{"compound": "zinc-blende CuBr", "method": "GGA-PBEsol", "polycrystalline longitudinal sound velocity [km/s]": 3.598, "transverse acoustic velocity vT in polycrystalline form [km/s]": 1.501, "elastic Debye temperature θD [K]": 180.9, "expt.": "longitudinal speed of sound 3.33 km/s (single crystal, low temperature, resonant Brillouin scattering), Debye temperature 207 K (300 K)"}
{"compound": "Y6InSnC2", "space_group": "Fm-3m", "method": "MACE-MPA-0 (machine-learned potential)", "polycrystalline longitudinal sound velocity [km/s]": 5.412, "transverse acoustic velocity vT in polycrystalline form [km/s]": 3.308, "elastic Debye temperature θD [K]": 379.9}
{"compound": "Ti4MoWC4", "space_group": "Pm, #6", "method": "GGA-PBEsol", "polycrystalline longitudinal sound velocity [km/s]": 7.414, "transverse acoustic velocity vT in polycrystalline form [km/s]": 4.141, "elastic Debye temperature θD [K]": 610.2}
{"compound": "Al4PN3", "space_group": "P-43m, #215", "method": "GGA-PBEsol", "polycrystalline longitudinal sound velocity [km/s]": 9.423, "transverse acoustic velocity vT in polycrystalline form [km/s]": 5.247, "elastic Debye temperature θD [K]": 747.1}
{"compound": "SrPdIn", "space_group": "C2/m", "method": "GGA-PBEsol", "polycrystalline longitudinal sound velocity [km/s]": 3.320, "transverse acoustic velocity vT in polycrystalline form [km/s]": 1.605, "elastic Debye temperature θD [K]": 184.0}